## ordered CdTe0.8Se0.2 (No. 156), lithium at an interstitial site (Li_i)
r²SCAN results
remark: may include the filling of a band
binding energy of one added Li atom: 0.30 eV
voltage for one added Li atom: 0.30 V